Simulation summary

* ZnNi8 (I4/mmm): r2SCAN+rVV10 volume of the conventional unit cell 190.6 Å³, number of atoms in the cell 18
* GaInAl2O6 (R3): rVV10 conventional cell volume (hexagonal axes) 302.9 Å³, number of formula units Z 3
* Mo2HfCN2 (I4mm): optPBE-vdW conventional cell volume 135.0 Å³, number of atoms in the cell 12
* In2PtCe (Cmcm): r2SCAN meta-GGA (remark: doubtful: the cell isn't fully relaxed) unit cell volume (Z = 4) 368.6 Å³
* CaLa2Ni2 (Cmmm): r2SCAN meta-GGA unit-cell volume (Z = 2) 267.1 Å³, volume per atom 26.71 Å³
* Ni6NAsBi2 (Fm-3m): r2SCAN meta-GGA unit-cell volume 584.6 Å³, number of formula units Z 4
* CuPtWTi (Pm): DFT (PBEsol) unit cell volume 116.0 Å³, number of atoms in the cell 8
* AlNiRuTi (F-43m): MS2 unit cell volume 210.2 Å³, number of atoms in the cell 16, volume per atom 13.14 Å³